When NbSi (Cmcm, No. 63) is calculated with DFT (r2SCAN), the cell volume V is 122.7 Å³ and the number of atoms in the cell is 8. We ran PET-MAD-S 1.6+D3(BJ) (machine-learned potential) on Ca2Zn2S3Se (P3m1, No. 156) and found that its cell volume V (8 atoms) is 202.9 Å³. When CuPd2Al4 (Cmmm, No. 65) is calculated with optB88-vdW, the cell volume V (Z = 2) is 219.0 Å³. We ran DFT (r2SCAN) on MnAu6Al (I4/mmm, No. 139) and found that its cell volume V is 269.1 Å³ and its number of atoms in the cell is 16.